Simulation summary

Task: estimate the BLYP result for the neutral point defect Va_Fe (site 1 of 5) in M-type hexaferrite Fe12SrO19 (64-atom supercell, referenced to the pure elements) (remark: doubtful: it includes the strain energy of another functional's geometry).
Answer: formation energy 4.87 eV